| Compound | Space group | Case | Method | Remark | Substitution energy [eV] |
|---|---|---|---|---|---|
| GaAl5Sb6 | R3 | Sn substituting for Ga, 1 in 4 | DFT-LDA | - | 1.03 |
| hexagonal BaGeNi₂ | P6₃/mmc | As-for-Ge substitution (AsGe), 1 in 8 | hybrid DFT (HSE06) | - | -0.62 |
| rhombohedral C₄MoNTi₄ | R3̄m | Ru-for-Mo substitution (RuMo), 1 in 4 | r²SCAN+SOC | doubtful: it includes the strain energy of another functional's geometry | 1.59 |
| monoclinic C₃Hf₅N₄Zr₂ | Cm | Ti-for-Zr substitution (TiZr) (next to 3 C and 3 N), 1 in 6 | hybrid DFT (HSE06) | doubtful: it includes the strain energy of another functional's geometry | 0.46 |
| monoclinic As₂Nb | C2/m | Mn-for-Nb substitution (MnNb), 1 in 16 | PET-OMat-S (machine-learned potential) | - | 1.45 |
| orthorhombic GeS₂ | Fdd2 | Cd-for-Ge substitution (CdGe) (site 1 of 2), 1 in 12 | DFT (r2SCAN) | - | 1.29 |
| WSSe | P-6m2 | Nb substituting for W (next to 6 S), 1 in 8 | r²SCAN+D3(BJ) | - | -1.20 |
| tetragonal AlInMgSe₄ | I4̄ | Si-for-Al substitution (SiAl), 1 in 8 | DFT-LDA | doubtful: it includes the strain energy of another functional's geometry | 2.39 |